Simulation summary

Mo4Pt3Ir in Cmm2 by PET-OMat-S (machine-learned potential) -> volume 15.2 Å³/atom
Ta1 Ti1 W2 in Pm-3m by r²SCAN -> volume 16.4 Å³/atom
Cu3 Sc2 Zr1 in P4/mmm by r²SCAN -> volume 17.1 Å³/atom
Ba1 Ni2 Rh1 in Pmmn by r²SCAN -> volume 20.7 Å³/atom